According to derived from HSE06, and from the study of self-trapping (r2SCAN, with the carrier's self-interaction removed), with any spin-orbit correction, β-BLi3N2 has a calculated energy gap, corrected for any spin-orbit coupling, minus the depth of the self-trapped electron state below the CBM of 2.74 eV.